Calculated properties

With r2SCAN+U, we obtain for Mg2MnWO6 [#146] a mean on site force constant (Mg) of 165 N/m, a mean on site force constant (Mn) of 154 N/m, a mean on site force constant (W) of 656 N/m and a mean on site force constant (O) of 224 N/m.
With DFT-r2SCAN, we obtain for NaBrF6 [#148] a hole mass (in the ab plane) of 45 m_e and a hole mass (along c) of 12 m_e.